Computed values

Crystal & Symmetry & Method & n(E ⊥ c) at 589 nm & Refractive index n$_c$ at 589 nm \\
\hline
potassium copper neptunium oxide (K$_4$CuNp$_3$O$_{12}$) & I4/mmm, tetragonal & r2SCAN shifted to the HSE06 gap & 2.23 & 2.08 \\